Calculated properties

| crystal | symmetry | functional | volume per atom [A^3/atom] |
|---|---|---|---|
| ZrNi$_{2}$Sb | P6$_{3}$/mmc | r²SCAN | 15.8 |